First-principles data

Compound, Space group, Functional, Result
Ta₄CoP, "I422, #97", DFT (r2SCAN), DOS at the Fermi level (SOC included) 0.34 per eV per atom; cohesive energy including spin-orbit coupling 6.94 eV per atom
MgPdAuZn, "Pmmm, #47", DFT (r2SCAN), DOS at the Fermi level (SOC included) 0.33 per eV per atom
NaPuAsO, P4/nmm, DFT (r2SCAN), DOS at the Fermi level (SOC included) 0.53 per eV per atom
Hf2TiN3, Immm, DFT (r2SCAN), DOS at the Fermi level (SOC included) 0.28 per eV per atom; cohesive energy including spin-orbit coupling 7.06 eV per atom
tantalum(II) oxide, "Pm3̄m, #221", DFT (r2SCAN), DOS at the Fermi level (SOC included) 0.27 per eV per atom; cohesive energy including spin-orbit coupling 7.33 eV per atom
Co₃GeSb₅, "P2/m, #10", DFT (r2SCAN), DOS at the Fermi level (SOC included) 0.12 per eV per atom
Cr3RhTe8, R-3m, r2SCAN+rVV10, DOS at the Fermi level (SOC included) 0.40 per eV per atom
CsSn₃Cl₈, "Cm, #8", r2SCAN+rVV10, DOS at the Fermi level (SOC included) 0.15 per eV per atom
Ni₂SnP, "Pnma, #62", DFT (r2SCAN), DOS at the Fermi level (SOC included) 0.30 per eV per atom
Zr₇Co₂Au₂, "Imm2, #44", DFT (r2SCAN), DOS at the Fermi level (SOC included) 0.81 per eV per atom
WCoP₂, "P6₃/mmc, #194", DFT (r2SCAN), DOS at the Fermi level (SOC included) 0.47 per eV per atom; cohesive energy including spin-orbit coupling 5.23 eV per atom
FeIrS4, P21/c, DFT (r2SCAN), DOS at the Fermi level (SOC included) 0.55 per eV per atom; cohesive energy including spin-orbit coupling 4.22 eV per atom
BiCuS, "P1, #1", DFT (r2SCAN), DOS at the Fermi level (SOC included) 0.19 per eV per atom
Au₂BiSb, "R3̄m, #166", r2SCAN+rVV10, DOS at the Fermi level (SOC included) 0.42 per eV per atom
YPdSn₂, "P4/nmm, #129", DFT (r2SCAN), DOS at the Fermi level (SOC included) 0.46 per eV per atom
TlPdNpS₃, "P2₁/m, #11", r2SCAN+rVV10, DOS at the Fermi level (SOC included) 0.21 per eV per atom
K₂MnCr₂Te₆, "C2/m, #12", r2SCAN+rVV10, DOS at the Fermi level (SOC included) 0.27 per eV per atom
NbRhPt3, Cmcm, DFT (r2SCAN), DOS at the Fermi level (SOC included) 0.79 per eV per atom; cohesive energy including spin-orbit coupling 5.99 eV per atom
TaVGeC, "P6̄m2, #187", DFT (r2SCAN), DOS at the Fermi level (SOC included) 0.37 per eV per atom
ScAgSn, "P6̄2m, #189", DFT (r2SCAN), DOS at the Fermi level (SOC included) 0.18 per eV per atom
Nb₂RhIr₉, "P4/mmm, #123", DFT (r2SCAN), DOS at the Fermi level (SOC included) 0.66 per eV per atom; cohesive energy including spin-orbit coupling 6.71 eV per atom
Zr₆IrGa₂, "P6̄2m, #189", DFT (r2SCAN), DOS at the Fermi level (SOC included) 1.10 per eV per atom
Fe3Ir, P4/mmm, DFT (r2SCAN), DOS at the Fermi level (SOC included) 0.34 per eV per atom; cohesive energy including spin-orbit coupling 5.19 eV per atom
CoInTaSe₃, "P2₁/m, #11", DFT (r2SCAN), DOS at the Fermi level (SOC included) 0.19 per eV per atom
Sc₆Ge₂As₃Te, "C2/m, #12", DFT (r2SCAN), DOS at the Fermi level (SOC included) 0.29 per eV per atom
TaPd3Pt4, I4/mmm, DFT (r2SCAN), DOS at the Fermi level (SOC included) 0.65 per eV per atom
La₂RuAu, "P2/m, #10", DFT (r2SCAN), DOS at the Fermi level (SOC included) 0.52 per eV per atom
Mg₃MnAu₁₂, "P4/mmm, #123", DFT (r2SCAN), DOS at the Fermi level (SOC included) 0.30 per eV per atom
HfIrPt, "Cmcm, #63", DFT (r2SCAN), DOS at the Fermi level (SOC included) 0.46 per eV per atom; cohesive energy including spin-orbit coupling 6.79 eV per atom
HfV4B2, Cmmm, DFT (r2SCAN), DOS at the Fermi level (SOC included) 0.50 per eV per atom; cohesive energy including spin-orbit coupling 5.76 eV per atom
GaHf4S8, R-3m, DFT (r2SCAN), DOS at the Fermi level (SOC included) 0.32 per eV per atom
Hf₄Ti₂Ge₃C₃, "C2/c, #15", DFT (r2SCAN), DOS at the Fermi level (SOC included) 0.38 per eV per atom